Calculated properties

Crystal; Symmetry; System; Theory; Debye temperature derived from elastic moduli [K]
Na2CaHfTe4; P2/m; -; DFT-PBEsol; 197.8
LaInSeTe; R3m; -; BLYP; 150.6
TiNiGe; P-6m2; -; DFT-PBEsol; 473.5
TaPtAl; Imma; -; DFT-PBEsol; 397.7
WPt2Cu; P4/mmm; -; DFT-PBEsol; 349.5
ZrTaC2; R-3m; 1 + 1 superlattice; DFT-PBEsol; 645.8
Ra2LaBiO6; C2/m; -; DFT-r2SCAN; 275.3
Sc2AsSe; P4/mmm; -; DFT-PBEsol; 412.6
Ca4N2HI; R-3m; -; DFT (LDA); 420.6
SrYLuH8; Pmmm; 1 + 1 superlattice; PET-OMAD-S (machine-learned potential); 377.9
RbYTlInI6; R3; -; DFT-r2SCAN; 69.54
V2PtC; R3m; -; DFT-HSE06; 501.5